DFT results

ZrNiRhIn [F-43m] was studied in DFT-r2SCAN, where its L* equals 73, its CIE a* equals -7, its colour coordinate b* equals -4 and its chroma C* equals 8.

Sr3Fe2TiO9 [P-3m1] was studied in r2SCAN+U, where its L* equals 47, its CIE a* equals 3, its colour coordinate b* equals -14 and its chroma C* equals 15.

Mg3Sn2 [R-3c] was studied in DFT-r2SCAN, where its L* equals 81, its CIE a* equals -3, its colour coordinate b* equals -11 and its chroma C* equals 11.

CaYS2 [P4/mmm] was studied in DFT-r2SCAN, where its L* equals 55, its CIE a* equals 36, its colour coordinate b* equals 57 and its chroma C* equals 68.

Within DFT-r2SCAN, RuRh2Pt2 [Immm] is found to have a L* of 92, a CIE a* of 0.00, a colour coordinate b* of 2 and a chroma C* of 2.

Within DFT-r2SCAN, YMg3Pd2 [P6/mmm] is found to have a L* of 81, a CIE a* of 7, a colour coordinate b* of 14 and a chroma C* of 16.

Within DFT-r2SCAN, Ca5InAl5 [P-6m2] is found to have a L* of 79, a CIE a* of 1, a colour coordinate b* of 0.00 and a chroma C* of 2.

Within DFT-r2SCAN, La3Ni4P4 [Immm] is found to have a L* of 72, a CIE a* of -2, a colour coordinate b* of 3 and a chroma C* of 4.

CaPd4ZnAl2 [R-3m] was studied in DFT-r2SCAN, where its L* equals 84, its CIE a* equals 0.00, its colour coordinate b* equals 12 and its chroma C* equals 12.

Mg5ZnGa [P4/mmm] was studied in DFT-r2SCAN, where its L* equals 91, its CIE a* equals 2, its colour coordinate b* equals 0.00 and its chroma C* equals 2.

Within DFT-r2SCAN, Ta13Mo3 [Amm2] is found to have a L* of 76, a CIE a* of 1, a colour coordinate b* of 0.00 and a chroma C* of 1.

Within DFT-r2SCAN, Heusler Ni2FeAl is found to have a L* of 77, a CIE a* of -1, a colour coordinate b* of -7 and a chroma C* of 7.